Ni$_5$OF$_8$ (space group P-1), (10-2) face, slab: large by the study of adsorption in HSE06 (starting from r2SCAN's structures) => ΔE$_{ads}$(CO) at the HSE06 level -0.80 eV